DFT results

MoSi2N4/GeI2 vdW heterojunction / HSE06 with r2SCAN's spin-orbit shift / calculated E_g(GeI2) 2.665 eV / calculated E_g(MoSi2N4) 2.396 eV
PbFI/MoSTe vdW heterojunction / HSE06 with r2SCAN's spin-orbit shift / calculated E_g(MoSTe) 1.490 eV / calculated E_g(PbFI) 2.774 eV
HfSe2/Mo0.5W0.5Se2 vdW heterojunction / HSE06 with r2SCAN's spin-orbit shift / calculated E_g(Mo0.5W0.5Se2) 1.76 eV / calculated E_g(HfSe2) 1.13 eV
In2Se3-tet/WSe2 vdW heterojunction / HSE06 with r2SCAN's spin-orbit shift / calculated E_g(WSe2) 1.72 eV / calculated E_g(In2Se3-tet) 1.50 eV
HgI2/MgAl2Se4 vdW heterojunction / HSE06 with r2SCAN's spin-orbit shift / calculated E_g(MgAl2Se4) 2.10 eV / calculated E_g(HgI2) 2.56 eV
Mo0.5W0.5Te2/MoSeTe vdW heterojunction / HSE06 with r2SCAN's spin-orbit shift / calculated E_g(MoSeTe) 1.59 eV / calculated E_g(Mo0.5W0.5Te2) 1.29 eV
Mo0.25W0.75Se2/MoTeS vdW heterojunction / HSE06 with r2SCAN's spin-orbit shift / calculated E_g(MoTeS) 1.49 eV / calculated E_g(Mo0.25W0.75Se2) 1.74 eV
PbI2 on BiOI / HSE06 with r2SCAN's spin-orbit shift / calculated E_g(BiOI) 2.01 eV / calculated E_g(PbI2) 2.54 eV
ZrSSe/MoSSe vdW heterojunction / HSE06 with r2SCAN's spin-orbit shift / calculated E_g(MoSSe) 1.94 eV / calculated E_g(ZrSSe) 1.38 eV
PdSe2/MoSe2 vdW heterojunction / HSE06 with r2SCAN's spin-orbit shift / calculated E_g(MoSe2) 1.795 eV / calculated E_g(PdSe2) 2.252 eV